Na₅Hg₃ (P6₃/mcm); r2SCAN+rVV10; volume of the conventional unit cell (16 atoms) 424.6 Å³